Co₂AlSi₂ (space group P3̄m1), Zr_Al defect, site fraction 1/9 by GGA-PBEsol -> substitution energy 0.96 eV